LaY₅Te₆ (space group C2/m, no. 12) was studied in r²SCAN+rVV10, where its real part ε_1 of the complex permittivity for 633 nm light equals -1.9 and its optical dielectric constant (imaginary part, 633 nm) equals 3.3.
wurtzite-derived MgGeN₂ was studied in r2SCAN, where its modulus of the germanium nuclear quadrupole coupling e²Qq/h equals 3.00 MHz and its highest ν_NQR(Ge) equals 0.488 MHz.
ScAlPAs (space group R3m) was studied in HSE06, where its theoretical band gap equals 1.6 eV.
Within r²SCAN+U, ZnNiTe3O8 (space group C2) is found to have a Te–O nearest-neighbor distance of 1.88 Å, a Zn–O nearest-neighbor distance of 2.00 Å and a Ni–O nearest-neighbor distance of 2.02 Å.